DFT results

At the HSE06 hybrid DFT level, tetragonal Zn₂BeMgO₄ in I-42m, No. 121 shows a calculated band gap of 3.93 eV.

At the r2SCAN+rVV10 level, a TiN(100) [Fm-3m]/Ta₂Ni(101) [I4/mcm] junction shows a W_sep of 3.40 J/m2, a shortest interfacial contact distance of 2.00 Å and a ΔΦ (film relative to the substrate) of -1.58 eV.

At the r2SCAN with HSE06 band edges level, F on O's site in YCuW2O8 in P-1 (site 2i at 0.49 0.27 0.07) shows a ZPL position for hole capture by a center of charge 0 of 1.42 eV, a Franck–Condon shift for hole capture at charge 0 of 0.71 eV, an average phonon energy ⟨ħω⟩ for hole trapping at a defect of charge 0 of 66 meV, a Huang–Rhys factor S (lower bound, hole capture, q = 0) of 10.8, a classical barrier ΔE_b for non-radiative hole capture in the 0 charge state of 0.18 eV and a luminescence band maximum for radiative capture of a hole by the defect with charge 0 of 0.71 eV.

As measured, PbS (Fm-3m) has a formation enthalpy of -98 kJ/mol (rock-salt). According to DFT (PBEsol), galena (PbS) has a formation energy of -0.57 eV atom⁻¹.

According to r2SCAN meta-GGA, CsSr2Nb3O10 in P4/mmm (remark: has imaginary modes; without LO-TO splitting) has a highest phonon wavenumber at q = 0 (without LO–TO splitting) of 944 1/cm.

According to r2SCAN+rVV10 with HSE06 band edges, the BPO₄(100) [I-4]/Ca₄P₂O(001) [I4/mmm] interface has a VBO (film − the substrate) of -8.07 eV and a CBO (film − the substrate) of -0.47 eV.

At the HSE06 with spin–orbit coupling level, mobile electrons in orthorhombic CuLaBaSe₃ in Cmcm, No. 63 shows a Seebeck coefficient α for a doping density of 1e+18/cm³ at room temperature of -422 μV/K, a Seebeck coefficient α for a doping density of 1e+19/cm³ at room temperature of -230 μV/K and a Seebeck coefficient α for a doping density of 1e+20/cm³ at room temperature of -78 μV/K.

According to r2SCAN meta-GGA, Chevrel-phase Mo₆NdS₈ has a second-order elastic constant C15 of 1.5 GPa.

At the DFT (PBEsol) level, tetragonal In₂AuAg₃Ca₂ in P-4m2, No. 115 shows a DOS near E_F (about ±0.4 eV) of 0.402 states/eV per atom, a Γ-point frequency of the computational cell's topmost phonon branch of 206.2 1/cm and a CaAg₂In–CaAu₂In mixing energy (Fm-3m endmembers as reference) of -4.172 meV atom⁻¹.

According to r2SCAN meta-GGA, monoclinic Cu₃ZrGe₂ in C2/m, No. 12 has an atomic volume of 14.8 Å^3/atom.

At the r2SCAN+rVV10 level, monoclinic Fe₄K₇Te₈ in Cc, No. 9 shows an opposite-spin valence band edge below the VBM of 0.10 eV and an energy of the other spin channel's band edge above the conduction band minimum of 0.17 eV.

According to r2SCAN+rVV10 with HSE06 band edges, a Va_Se center in triclinic ordered GeSe₀.₇₅S₀.₂₅ in P-1, No. 2 (lattice site 2i, frac. coords [0.3, 0.3, 0.35]) (remark: further charges may be stable) has a full width at half maximum of the emission band at room temperature for electron capture at charge +2 of 0.30 eV.